Boltzmann equation in r²SCAN, with O's mass set to 128 gives LaSnO [P4/nmm] (temperature: 300, mass of: O, mass: 128.0) a mean fractional linewidth ⟨Γ/ω⟩ at T = 300 K from the phonon BTE (r2SCAN, one element assigned a different mass) of 4.05 %, a wave-like tunneling fraction of the lattice thermal conductivity at 300 K from the Boltzmann transport equation in r2SCAN with the mass of one element altered of 3.75 %, a four-phonon contribution to the total scattering rate of heat-carrying phonons at 300 K with one element's mass modified (BTE, r2SCAN) of 14.7 % and a phonon MFP at 50% κL accumulation at 300 K from the r2SCAN BTE with the atomic mass of one element modified of 8.6 nm.
Boltzmann equation in r²SCAN, with W's mass set to 127.6 predicts that Gd6WO12 [R-3] (temperature: 300, mass of: W, mass: 127.6) has a mean fractional linewidth ⟨Γ/ω⟩ at T = 300 K from the phonon BTE (r2SCAN, one element assigned a different mass) of 2.50 %, a wave-like tunneling fraction of the lattice thermal conductivity at 300 K from the Boltzmann transport equation in r2SCAN with the mass of one element altered of 11.00 %, a four-phonon contribution to the total scattering rate of heat-carrying phonons at 300 K with one element's mass modified (BTE, r2SCAN) of 8.0 % and a phonon MFP at 50% κL accumulation at 300 K from the r2SCAN BTE with the atomic mass of one element modified of 57.6 nm.